We ran GLLB-SC on smithsonite (zinc carbonate) and found that its hole mass (harmonic mean over directions) is 1.791 m_e.
When sodium cadmium selenide (Na2Cd3Se4) (P-43m, #215) is calculated with DFT (PBEsol), the hole mass (harmonic mean over directions) is 0.289 m_e, the shear modulus (Hill average) is 11.44 GPa, the Young's modulus (Hill average) is 31.07 GPa, the elastic constant C11 is 51.99 GPa and the elastic constant C12 is 28.65 GPa.